DFT results

- NaCrCl3 (Cc): r2SCAN+rVV10 cell volume (20 atoms) 440.6 Å³
- Sc4AsP2 (Cmcm): DFT (r2SCAN) cell volume 564.5 Å³, number of formula units Z 4, volume per atom 20.16 Å³
- Sr2CaInN (P4/mmm): WC cell volume 133.5 Å³, number of atoms in the cell 5
- Ba2STe (P4/mmm): DFT (r2SCAN) cell volume 155.7 Å³, number of formula units Z 1
- SrRu2As2 (I4/mmm): hybrid DFT (HSE06) cell volume 194.8 Å³, number of formula units Z 2
- PbSnSe2 (Pmmn): DFT (r2SCAN) cell volume (Z = 2) 227.3 Å³, volume per atom 28.41 Å³
- PbAs2O6 (P-31m): HSE06+D3 cell volume 111.5 Å³, number of atoms in the cell 9
- SrLiO2 (P4/mmm): DFT-PBEsol cell volume 51.87 Å³, number of atoms in the cell 4